| crystal | space group | case | functional | remark | result | experiment |
|---|---|---|---|---|---|---|
| orthorhombic La2Ni3Ga5 | Ibam, No. 72 | - | r²SCAN | - | formation energy -0.62 eV atom⁻¹ | - |
| orthorhombic Ca3ZnO | Imma, No. 74 | - | r²SCAN+rVV10 | - | total magnetic moment per atom 0.00 Bohr magnetons per atom | - |
| orthorhombic Ge(PO4)F | Pnma, No. 62 | - | r²SCAN | - | constant-volume specific heat capacity at 298 K 0.608 J/(g K) | - |
| trigonal Ca6Mg2In | P-3m1, No. 164 | - | r²SCAN | - | crystal density 2.19 g/cm3 | - |
| Ti0.75Ir0.25O2 | P42/mnm, No. 136 | disordered solid solution | r²SCAN | - | average volume per atom 10.5 A^3/atom | - |
| tetragonal Rh4ZnAl5 | P4/mmm, No. 123 | - | r²SCAN | - | electron occupation of the 4d subshell per rhodium atom 8.5; barycentre of the filled part of the Rh 4d band referenced to the Fermi energy -3.54 eV; electron occupation of the 3d subshell per zinc atom 9.9; barycentre of the filled part of the Zn 3d band referenced to the Fermi energy -8.47 eV; electron occupation of the 3p subshell per aluminum atom 2.2; barycentre of the filled part of the Al 3p band referenced to the Fermi energy -4.85 eV | - |
| Mg3B17N14 | P-6m2 | - | r²SCAN | - | formation energy -1.09 eV atom⁻¹ | - |
| K4NaCaNi6O12 | P1 | - | r²SCAN+U | - | crystal density 3.71 g/cm3 | - |
| rhombohedral Nb3Mo(PO4)6 | R3, No. 146 | - | r²SCAN+U shifted to the HSE06 gap | - | ordinary-ray index of refraction at a wavelength of 589 nm 1.92; refractive index n_c at 589 nm 1.81 | - |
| ullmannite-type IrSbSe | P213 | - | r²SCAN | - | calculated E_g 1.48 eV | - |
| tetragonal Ca2IrPd3As4 | P-4m2, No. 115 | - | r²SCAN | - | absorption cross section per unit volume of a small sphere in water from 400 to 700 nm 26 μm²/μm³; absorption cross section per unit volume of a small sphere in water from 700 to 1350 nm 5.5 μm²/μm³ | - |
| tetragonal Ti2Fe2Rh2GaAl | P-4m2, No. 115 | - | r²SCAN | - | band gap pressure coefficient 1.4 meV/GPa; calculated band gap volume deformation potential -0.31 eV; calculated logarithmic volume derivative of the minimum direct bandgap -0.29 eV; hydrostatic bulk modulus 214 GPa | - |
| rhombohedral GaAlO3 | R32, No. 155 | - | r²SCAN | - | dominant Raman mode frequency 674 cm^-1; percentage contribution of the strongest mode to the total integrated Raman intensity 56; scattering efficiency of the strongest Raman-active phonon 26 ×10⁻⁹ per cm per sr; total Raman scattering efficiency 46 ×10⁻⁹ per cm per sr; average electronic contribution to the dielectric constant 3.50 | - |
| monoclinic LaAgSnTe3 | P21/m, No. 11 | - | r²SCAN + SOC | The undoped crystal's own electrons and holes change the coefficient by 10 μV/K or more up to 10¹⁸ per cm³ at 900 K, and the second set's often at heavier doping and lower temperature too. Those values hang on the gap, and on giving electrons and holes the same relaxation time. r2SCAN usually makes a gap too narrow. HSE06 gives these bands a gap of 1.11 eV | intrinsic Seebeck coefficient at 600 K 347 μV K⁻¹; intrinsic Seebeck coefficient at 900 K 227 μV K⁻¹ | - |
| orthorhombic Pb(OH)I (lead hydroxyiodide) | Pnma, No. 62 | - | r²SCAN | - | E_hull 0.0 meV per atom; cohesive energy 3.36 eV atom⁻¹; crystal density 6.59 g/cm3; E_form (SOC) -0.971 eV atom⁻¹ | density 6.827 g/cm³ (iodolaurionite, single crystal, 288 K, specific gravity) |
| hexagonal BaIn6Bi4 | P-6m2, No. 187 | - | r²SCAN+rVV10 | - | density of states at the Fermi energy including spin-orbit interaction 0.32 per eV per atom | - |